Computed values

- Y2AgO2 in I4/mmm: r²SCAN lowest optical phonon at the zone centre (negative if imaginary) 70.20 cm⁻¹
- largely disordered Lu3W/amorphous ZrO2: r2SCAN with HSE06 band edges (remark: a learned potential made the glass; doubtful) hole barrier 4.341 eV
- Cu2MgCr4S8 in R-3m: r²SCAN mean on site force constant (Cu) 75 N/m, mean on site force constant (Mg) 93 N/m, mean on site force constant (Cr) 186 N/m, mean on site force constant (S) 149 N/m
- CaAg7Ga5 in Imm2: r²SCAN reflectance (450 nm) 69 %, reflectance (550 nm) 75 %, reflectance (633 nm) 74 %, reflectance (650 nm) 74 %